Simulation summary

Crystal, Case, Functional, Remark, Highest Γ-point phonon frequency [cm-1]
B2 PdCu, biaxially strained by +2.4% in the (001) plane, r²SCAN, without LO-TO splitting, 212
lacroixite (NaAl(PO4)F), -, r²SCAN, without LO-TO splitting, 1111